First-principles data

Task: estimate the r2SCAN+rVV10 result for Ba11Nb6S28 in P1.
Answer: avg. Bader charge (Ba) 1.53 e, avg. Bader charge (Nb) 2.01 e and avg. Bader charge (S) -1.03 e

Task: estimate the DFT (r2SCAN) result for HfPd₅P in P4/mmm.
Answer: ⟨V_Bader⟩(Hf) 12.4 Å^3, ⟨V_Bader⟩(Pd) 16.6 Å^3 and ⟨V_Bader⟩(P) 13.2 Å^3

Task: estimate the MACE-MPA-0+D3(BJ) (machine-learned potential) result for GeO2 in Cc.
Answer: formation energy -1.80 eV atom⁻¹
In experiments on GeO2 (phase not stated), the formation enthalpy is -538 kJ/mol (298 K).

Task: estimate the DFT (r2SCAN) result for Na₂ScInO₄ in P2/m.
Answer: modulus of the indium nuclear quadrupole coupling e²Qq/h 91.4 MHz and highest NQR transition frequency for In 15.2 MHz